DFT results

Within r2SCAN meta-GGA, InCdAgLu (F$\bar{4}$3m) is found to have an E$_{f}$ of -0.27 eV/atom.
Within r2SCAN meta-GGA, BiYI$_{6}$ (R3) is found to have an E$_{f}$ of -1.09 eV/atom.
Ag$_{3}$YCl$_{6}$ (R$\bar{3}$) was studied in r²SCAN+rVV10, where its E$_{f}$ equals -1.46 eV/atom.
Within r2SCAN meta-GGA, Sc$_{7}$Na$_{3}$S$_{12}$ (C2/m) is found to have an E$_{f}$ of -2.10 eV/atom.
Within r2SCAN meta-GGA, TiGeO$_{4}$ (Cmcm) is found to have an E$_{f}$ of -2.44 eV/atom.
CuAu-type BiNa was studied in vdW-DF-cx, where its E$_{f}$ equals -0.32 eV/atom. In experiments on it, the formation enthalpy is -15.6 kcal/mol (298 K).
iodine(III) fluoride (Pnma) was studied in r²SCAN+rVV10, where its E$_{f}$ equals -1.43 eV/atom.
Within HSE06 hybrid DFT, Fr$_{2}$GeF$_{6}$ (Fm$\bar{3}$m) is found to have an E$_{f}$ of -2.85 eV/atom.
calcite-type chromium(III) borate was studied in r²SCAN+U, where its E$_{f}$ equals -2.55 eV/atom.
Within DFT-LDA, zinc(II) selenide (P6$_{3}$/mmc) is found to have an E$_{f}$ of -0.39 eV/atom. When ZnSe (F-43m) is measured, the formation enthalpy is -0.8245 eV/atom (298 K).
Nb$_{3}$MnS$_{6}$ (P6$_{3}$22) was studied in DFT (PBE), where its E$_{f}$ equals -1.10 eV/atom.
Within r2SCAN meta-GGA, In$_{2}$Na (Imma) is found to have an E$_{f}$ of -0.24 eV/atom.
α-chromium oxide hydroxide (R3m) was studied in r²SCAN+U+rVV10, where its E$_{f}$ equals -1.91 eV/atom. Experiment gives Cr2O3(H2O) (phase not stated) a formation enthalpy of -360 kcal/mol (298 K).
SnPdS (P2$_{1}$3) was studied in r²SCAN+rVV10, where its E$_{f}$ equals -0.57 eV/atom.
Within DFT (PBE), GaIrTi$_{2}$ (Fm$\bar{3}$m) is found to have an E$_{f}$ of -0.53 eV/atom.
SnBiCsSe$_{3}$ (P3m1) was studied in r²SCAN+rVV10, where its E$_{f}$ equals -0.76 eV/atom.